Calculated properties

At the r2SCAN level, NiRh12Ir3 (space group P4/mmm) shows a nearest neighbours (Ni–Rh) of 2.65 Å, a nearest neighbours (Rh–Rh) of 2.65 Å and a nearest neighbours (Rh–Ir) of 2.67 Å.